According to r²SCAN, MgFePd4Ga2 (space group P4/mmm) has a stiffness matrix element C11 of 226 GPa, a stiffness matrix element C12 of 81.6 GPa, a stiffness matrix element C13 of 146 GPa, a stiffness matrix element C33 of 150 GPa, a stiffness matrix element C44 of 67.5 GPa and a stiffness matrix element C66 of 9.6 GPa. According to r²SCAN, T′-La2CuO4 has an isochoric specific heat capacity (298 K) of 0.368 J g⁻¹ K⁻¹. According to r²SCAN, Ba3MgRe2O9 (space group P-3m1, trigonal) has an in-plane (ab) hole effective mass of 1.5 m0 and a hole effective mass along c of 12 m0. According to r²SCAN, V2BC (space group Cmcm) has an avg. Bader vol. (V) of 8.2 Å3, an avg. Bader vol. (B) of 9.3 Å3 and an avg. Bader vol. (C) of 10.6 Å3. According to PBEsol + spin-orbit coupling, HfTa2C3 (space group Immm) has a maximum phonon energy of 87 meV. At the r²SCAN+rVV10 with HSE06 band edges level, a bilayer with LaOBr on top of phosphorene shows a conduction band offset E_c(top layer) − E_c(bottom layer) of 1.45 eV. According to r²SCAN, Sr4RhTi3O12 (space group C2/m, monoclinic) has an E_form of -3.06 eV atom⁻¹. According to r²SCAN + spin-orbit coupling, p-type carriers in Zn3Se2S (space group Cc, monoclinic) has a thermopower at 900 K for a doping level of 1e+18 cm⁻³ of 694 uV/K, a thermopower at 900 K for a doping level of 1e+19 cm⁻³ of 496 uV/K, a thermopower at 900 K for a doping level of 1e+20 cm⁻³ of 304 uV/K and a thermopower at 900 K for a doping level of 1e+21 cm⁻³ of 140 uV/K. At the r²SCAN+rVV10 level, K4CaCe3S8 (space group R-3m, rhombohedral) shows a cell volume per atom of 27.1 Å³/atom. According to r²SCAN+U, Zn3Mn2Ta6O20 (space group P1, triclinic) has an n-type DOS effective mass of 1.0 m0, an effective density of states in the conduction band at 300 K of 2.5e+19 cm^-3, an energy separation to the next conduction band of the same spin of 0.68 eV, a ΔE from CBM to opposite-spin CBM of 0.00 eV, an effective hole mass of 7.9 m0 and a density of states effective mass of holes of 7.1 m0. According to r²SCAN+rVV10, the (010) Ga2AlBAs4 surface (space group Cm, monoclinic) (film thickness 7.7 Å) has a surface electron affinity (EA) of 4.28 eV. At the HSE12+SOC level, LiVPtHg (space group F-43m, cubic) shows a cell volume per atom of 14.9 Å³/atom.